compound  space group  functional  conduction-band conductivity mass m*σ based on HSE06 band energies [mₑ]
ordered Ga0.25Al0.75N  Pm, No. 6  a thermal average over PBEsol's bands (fitted to HSE06's)  0.295
Mg2ZnO3  P-3m1  a thermal average over PBEsol's bands (fitted to HSE06's)  0.344